Computed values

ZrNiRuAl (F-43m) was studied in r2SCAN, where its ⟨V_Bader⟩(Zr) equals 12.4 Å^3, its ⟨V_Bader⟩(Ni) equals 15.7 Å^3, its ⟨V_Bader⟩(Ru) equals 23.0 Å^3 and its ⟨V_Bader⟩(Al) equals 8.2 Å^3. Within r2SCAN, ScTiGe (I4/mmm) is found to have a number of 4p electrons per germanium atom in filled states of 3.4 and an occupied Ge 4p band centre relative to E_F of -2.59 eV. KTaF₆ (Fm-3m) was studied in r2SCAN, where its calculated energy band gap equals 7.26 eV. CaMg₂AsN (P4/mmm) was studied in r2SCAN, where its calculated energy band gap equals 0.46 eV. Within HSE06, Ag₃SbTe₄ (Pmn2₁) is found to have a calculated energy band gap of 0.22 eV. Within rMS-RPBEl, MgSiSe3 (R-3) is found to have a V/N of 21.6 Å3/atom. GaAl₂As₂Sb (I-4m2) was studied in r2SCAN, where its V/N equals 25.0 Å3/atom. Pd₃Pt₃Zn₂ (Pmmm) was studied in r2SCAN, where its Fermi-level DOS including spin-orbit effects equals 1.00 per eV per atom. NiSi₂ (110) [Fm-3m] on a Ba₂HfS₄ (001) [I4/mmm] substrate was studied in r2SCAN+rVV10 with HSE06 band edges (remark: this method failed a lab check: a barrier's change between two metals on one substrate), where its electron injection barrier equals -0.189 eV and its hole injection barrier equals 1.81 eV. Within r2SCAN shifted to the HSE06 gap, LiRhTiO₄ (Imma) is found to have a long-wavelength refractive index of 2.31, an ε_∞ of 5.35, a n at 589 nm of 2.43, a Δn(λ → ∞) of 0.063, a refractive-index anisotropy at 589 nm of 0.086 and an Abbe number (ν_d) of 13. Li₂LaAlO₄ (I-42m) (ε_biax = +0.8% in the (110) plane) was studied in r2SCAN+D3(BJ), where its lowest Γ-point phonon frequency excluding acoustic modes (imaginary reported as negative) equals 181.3 cm-1, its average ε_∞ equals 3.544 and its mean long-wavelength refractive index equals 1.883. Mg2TiRh4Ga (P4/mmm) was studied in r2SCAN (remark: metallic, and in good metals electrons carry most of the heat), where its K/G equals 2.00, its longitudinal wave velocity equals 5.88 km s⁻¹, its shear wave velocity equals 3.22 km s⁻¹, its mean acoustic wave velocity equals 3.59 km s⁻¹, its Θ_D equals 442 K and its minimum lattice thermal conductivity equals 1.2 W/(m K).